Calculated properties

## Ba₅ZnAl₅ (P6̄m2)
r²SCAN results
product of resistivity and electron mean free path along the least favourable axis: 90.3 ×10⁻¹⁶ Ω m²

## Sc2MgPt4Zn (R-3m)
r²SCAN results
product of resistivity and electron mean free path along the least favourable axis: 8.84 ×10⁻¹⁶ Ω m²

## FeNi₂Pd₆ (P3̄)
r²SCAN results
product of resistivity and electron mean free path along the least favourable axis: 15.3 ×10⁻¹⁶ Ω m²
spin polarization P of the electric current: 51 %

## Mg₃PdGa₁₂ (P4/mmm)
r²SCAN results
product of resistivity and electron mean free path along the least favourable axis: 10.5 ×10⁻¹⁶ Ω m²

## CaScMgPt₂ (I4̄m2)
r²SCAN results
product of resistivity and electron mean free path along the least favourable axis: 24.2 ×10⁻¹⁶ Ω m²

## Pd₂Ag₅Au₂ (P1̄)
r²SCAN results
product of resistivity and electron mean free path along the least favourable axis: 14.3 ×10⁻¹⁶ Ω m²

## La₅AuGe₂ (I4/mcm)
r²SCAN results
product of resistivity and electron mean free path along the least favourable axis: 37.9 ×10⁻¹⁶ Ω m²
spin polarization P of the electric current: 14 %

## La4AuAsSe2 (P2/m)
r2SCAN+rVV10 results
product of resistivity and electron mean free path along the least favourable axis: 45.2 ×10⁻¹⁶ Ω m²

## Ti₅NbC₅ (C2/m)
r²SCAN results
product of resistivity and electron mean free path along the least favourable axis: 19.7 ×10⁻¹⁶ Ω m²

## La₃Pt₃Si₇ (Amm2)
r²SCAN results
product of resistivity and electron mean free path along the least favourable axis: 63.4 ×10⁻¹⁶ Ω m²

## VWIr₂ (Cmmm)
r²SCAN results
product of resistivity and electron mean free path along the least favourable axis: 8.72 ×10⁻¹⁶ Ω m²

## Ta5W5Mo2 (C2/m)
r²SCAN results
product of resistivity and electron mean free path along the least favourable axis: 11.1 ×10⁻¹⁶ Ω m²